## Mo2WH3 in Cmcm
r2SCAN results
average bond length from Mo to its 6 closest atoms: 2.059 Å